Calculated properties

formula  space group  method  remark  result  expt.
Yb2Cu2O5  Pna21, orthorhombic  r²SCAN  -  hull distance 29 meV per atom; energy of cohesion 5.13 eV/atom; ρ 8.11 g/cm3; formation enthalpy with spin-orbit coupling -2.266 eV/atom  -
AgCrO2F2  P21/m, monoclinic  r2SCAN+U  -  hull distance 95 meV per atom; ρ 5.11 g/cm3  -
Rb2ZnGeCl6  R-3, rhombohedral  r2SCAN+rVV10  -  hull distance 40 meV per atom; energy of cohesion 3.18 eV/atom; ρ 3.36 g/cm3  -
SrZnAsO  P-3m1  r²SCAN  -  hull distance 23 meV per atom; energy of cohesion 3.84 eV/atom; ρ 5.16 g/cm3  -
AcAg3Sc4O12  Im-3  r²SCAN  -  hull distance 20 meV per atom; energy of cohesion 5.56 eV/atom; ρ 6.29 g/cm3; formation enthalpy with spin-orbit coupling -2.449 eV/atom  -
K3Ac3US8  R-3m, rhombohedral  r2SCAN+rVV10  -  hull distance 54 meV per atom; energy of cohesion 5.09 eV/atom; ρ 4.50 g/cm3; formation enthalpy with spin-orbit coupling -2.092 eV/atom  -
LiPuO4  P21/c, monoclinic  r²SCAN  -  hull distance 21 meV per atom; energy of cohesion 5.06 eV/atom; ρ 6.75 g/cm3; formation enthalpy with spin-orbit coupling -2.446 eV/atom  -
CsZnCrCl6  P312  r2SCAN+U+rVV10  -  hull distance 46 meV per atom; ρ 2.94 g/cm3  -
Na4CoTeO6  P2/c, monoclinic  r2SCAN+U  -  hull distance 0.0 meV per atom; ρ 4.48 g/cm3; formation enthalpy with spin-orbit coupling -1.706 eV/atom  -
potassium yttrium pentafluoride  Pnma, orthorhombic  r²SCAN  -  hull distance 0.0 meV per atom; energy of cohesion 5.05 eV/atom; ρ 3.41 g/cm3  K2YF5 (Pnma): density = 3.1 g/cm³ (Pr-doped)
Fr2TaPo3O12  R-3m, rhombohedral  r²SCAN  One compound that might be among its lowest competing phases, Fr4(O2)9 (structure by analogy, space group P2_1/c, with 44 atoms in its primitive cell), went uncalculated, so the energy above the hull may be too low  hull distance 35 meV per atom  -
TlCuNpSe3  Cmcm, orthorhombic  r2SCAN+rVV10  -  hull distance 0.0 meV per atom; energy of cohesion 4.30 eV/atom; ρ 8.00 g/cm3; formation enthalpy with spin-orbit coupling -1.019 eV/atom  -
PdThTe2  P3m1, trigonal  r2SCAN+rVV10  -  hull distance 45 meV per atom; energy of cohesion 5.04 eV/atom; ρ 7.63 g/cm3; formation enthalpy with spin-orbit coupling -1.082 eV/atom  -
MgHgSe2  P1  r2SCAN+rVV10  -  hull distance 69 meV per atom; energy of cohesion 2.79 eV/atom; ρ 6.06 g/cm3; formation enthalpy with spin-orbit coupling -0.800 eV/atom  -
NiP2TeO9  Pnma, orthorhombic  r2SCAN+U  -  hull distance 67 meV per atom; ρ 3.78 g/cm3; formation enthalpy with spin-orbit coupling -1.784 eV/atom  -
K2TlNpBr6  P21/c, monoclinic  r2SCAN+rVV10  -  hull distance 50 meV per atom; energy of cohesion 3.55 eV/atom; ρ 4.64 g/cm3; formation enthalpy with spin-orbit coupling -1.703 eV/atom  -
EuSiF6  R-3m  r²SCAN  -  hull distance 0.0 meV per atom; energy of cohesion 5.26 eV/atom; ρ 5.21 g/cm3  -
K2PmBiSe4  P2/m, monoclinic  r2SCAN+rVV10  4f levels left out  hull distance 1 meV per atom; ρ 5.17 g/cm3; formation enthalpy with spin-orbit coupling -1.450 eV/atom  -
K2CuH2F8  P21/c  r²SCAN  -  hull distance 0.0 meV per atom; energy of cohesion 3.38 eV/atom; ρ 2.84 g/cm3  -
C10H7Cl2NO  P-1, triclinic  r2SCAN+rVV10  -  hull distance 309 meV per atom; energy of cohesion 5.06 eV/atom; ρ 1.69 g/cm3  -
vanadium oxydifluoride  P2, monoclinic  r2SCAN+U  -  hull distance 30 meV per atom; ρ 3.47 g/cm3  VOF2 (phase not stated): density = 3.396 g/cm³ (293 K, pycnometry)
C20H18Cl4N8Pd2  P-1, triclinic  r2SCAN+rVV10  -  hull distance 300 meV per atom; energy of cohesion 4.83 eV/atom; ρ 2.10 g/cm3  -
KNaZrCl6  P-31c, trigonal  r2SCAN+rVV10  -  hull distance 17 meV per atom; energy of cohesion 4.00 eV/atom; ρ 2.33 g/cm3  -
HfVRhAl  F-43m  r²SCAN  -  hull distance 0.0 meV per atom; energy of cohesion 5.77 eV/atom; ρ 9.43 g/cm3; formation enthalpy with spin-orbit coupling -0.753 eV/atom  -
C17H13ClFNO3  P-1, triclinic  r2SCAN+rVV10  -  hull distance 336 meV per atom; energy of cohesion 5.08 eV/atom; ρ 1.52 g/cm3  -
LiPbBiBr6  P-31c, trigonal  r2SCAN+rVV10  -  hull distance 19 meV per atom; energy of cohesion 2.88 eV/atom; ρ 5.27 g/cm3; formation enthalpy with spin-orbit coupling -1.006 eV/atom  -
C11H9ClO4  P21, monoclinic  r2SCAN+rVV10  -  hull distance 302 meV per atom; energy of cohesion 5.02 eV/atom; ρ 1.69 g/cm3  -
Sm3FeGaS7  P63, hexagonal  r²SCAN  4f levels left out  hull distance 3 meV per atom; ρ 5.19 g/cm3; net magnetic moment excluding 4f moments 0.00 μB per formula unit  -
CaBi4O9  P2/c, monoclinic  r²SCAN  -  hull distance 26 meV per atom; energy of cohesion 4.04 eV/atom; ρ 8.23 g/cm3; formation enthalpy with spin-orbit coupling -1.276 eV/atom  -
Na3LuSi2O7  P63/m, hexagonal  r²SCAN  -  hull distance 9 meV per atom; energy of cohesion 5.72 eV/atom; ρ 3.98 g/cm3  -
KHgNiCl6  C2, monoclinic  r2SCAN+U+rVV10  -  hull distance 113 meV per atom; ρ 3.49 g/cm3; formation enthalpy with spin-orbit coupling -1.014 eV/atom  -
FeBeSi  Fdd2, orthorhombic  r²SCAN  -  hull distance 0.0 meV per atom; energy of cohesion 4.65 eV/atom; ρ 5.38 g/cm3  FeBeSi (Γ): density = 5.13 g/cm³